First-principles data

r2SCAN+rVV10 gives La3AuGeSe7 [P6_3] an effective mass of electrons in the (001) plane of 0.75 m_e and an electron effective mass along the c axis of 0.51 m_e.

r2SCAN+U predicts that AcCuPuO6 [C2] has an average Bader volume per Cu atom of 9.5 Å3, an average Bader volume per Ac atom of 22.8 Å3, an average Bader volume per Pu atom of 12.9 Å3 and an average Bader volume per O atom of 15.0 Å3.

r2SCAN+rVV10 gives Cs2MgCdBr6 [R-3m] an energy above the convex hull of 12 meV/atom, an energy of cohesion of 3.05 eV per atom and a mass per unit volume of 4.51 g/cm3.

r²SCAN predicts that LaInGa [Imma] has an average Bader volume per La atom of 25.5 Å3, an average Bader volume per In atom of 29.8 Å3 and an average Bader volume per Ga atom of 25.4 Å3.

r2SCAN+rVV10 gives cubic Pd13Te3 (111) on a hexagonal Ru (0001) substrate a work of separation (WoS) of 3.92 J/m^2, a shortest film–substrate distance of 2.64 angstrom and a contact potential V_c of -0.421 eV.

r²SCAN predicts that S4N2 [P4_2nm] has a r2SCAN band gap without spin-orbit coupling of 1.48 eV.

r2SCAN+rVV10 predicts that fluorite-type PbF2 has a net magnetization of 0.00 Bohr magnetons per atom.

r²SCAN gives HfRh3B [Pm-3m] a mass per unit volume of 12.03 g/cm3, a decomposition energy ΔE_d (compound minus competing phases) of 43 meV/atom, an energy of cohesion of 6.59 eV per atom and an electronic DOS g(E_F) of 0.02 per eV per atom.